Calculated properties

Compound & Symmetry & Functional & Remark & Surface energy [J/m²] \\
\hline
(100)-oriented SnNi$_9$ surface & P4/m & r2SCAN & - & 1.95 \\
(0001)-oriented Sn$_3$Al$_3$Ir$_8$Ta$_8$Li$_3$Ge$_2$ surface & R3m & r2SCAN & may be polar & 2.04 \\